Formula; Space group; Case; Theory; Result
Zn3InAlN4; Pc; -; DFT (r2SCAN); calculated minimum vertical gap between the valence and conduction bands 0.21 eV
Hf3SiO8(101); I-42m; O-terminated, with Hf and O beneath; DFT (r2SCAN); "γ_avg 1.69 J/m^2; filled surface-state level above E_v 0.18 eV; bulk CBM minus lowest unoccupied surface-state energy 0.52 eV; mean tensile surface stress averaged over in-plane directions 3.0 N/m"
zirconium trichloride; C2/m; 600 K; r2SCAN+rVV10; "cutoff frequency for 50% of the phonon heat transport 40 cm-1; cutoff frequency for 90% of the phonon heat transport 102 cm-1"
Ca3Zn8Sn3; Immm; -; DFT (r2SCAN); "unscreened free-carrier plasma energy ħω_p 4.66 eV; lowest of the three principal unscreened plasma energies 3.41 eV; ħω of the lowest plasmon 12.68 eV; quasi-static Q_LSPR (−ε_1/ε_2) at 633 nm 0.44; solar-weighted absorptance of an optically thick sample 31 %; luminous transmittance T_lum for a 10 nm thin film 20 %"